* AlB2-type ZrB2: r²SCAN formation energy -1.06 eV/atom; vs measured: formation enthalpy = -322.59 kJ/mol, or -1.1145 eV/atom (298 K)
* C10H7N3O5Zn (No. 9): r2SCAN+rVV10 shifted to the HSE06 gap refractive index at long wavelengths 1.80, electronic permittivity 3.24, refractive index at 589 nm 1.84, birefringence at long wavelengths 0.358, birefringence at 589 nm 0.396, Abbe number 25